Crystal	Symmetry	Theory	Ordinary index no at 589 nm (E ⊥ c)	nc(589 nm)
Li₂TlVSe₄	I4̄2m	r2SCAN+rVV10 shifted to the HSE06 gap	3.03	2.89